First-principles data

Crystal, Space group, Functional, ħω_p [eV], Root-mean-square Fermi velocity [×10⁵ m/s], Resistivity–mean free path product (ρλ) [×10⁻¹⁶ Ω m²], "ωp,min [eV]", Maximum Drude plasma frequency [eV], Resistivity–mean free path product along the best axis [×10⁻¹⁶ Ω m²]
K5Cd3F12, "P-62m, no. 189", r²SCAN, 0.42, 0.43, 132, 0.22, 0.66, 60.3